TlKS (space group P21/m, No. 11) by PBEsol -> unit cell volume (6 atoms) 183.6 Å³
Cs4Te3S3 (space group P1) by r2SCAN+rVV10 -> unit cell volume 380.1 Å³, number of formula units Z 1
RhNaO2 (space group R3m, No. 160) by PET-OMat-S (machine-learned potential) -> cell volume (hexagonal axes, 12 atoms) 137.4 Å³
RhAs3 (space group Im-3, No. 204) by vdW-DF3-opt2 -> volume of the unit cell (32 atoms) 619.8 Å³, volume per atom 19.37 Å³
Ag3Co2F7 (space group Cm) by r2SCAN+U -> unit cell volume 311.3 Å³, number of atoms in the cell 24, volume per atom 12.97 Å³
Sn3Co4Ge3Te6 (space group R-3, No. 148) by r2SCAN -> unit cell volume (hexagonal axes) 2146 Å³, number of atoms in the cell 96
Bi2Sc4O (space group I4/mmm, No. 139) by r2SCAN+rVV10 -> unit cell volume (14 atoms) 291.6 Å³
rocksalt ZrC (space group Fm-3m, No. 225) by SCAN -> unit cell volume 104.2 Å³, number of atoms in the cell 8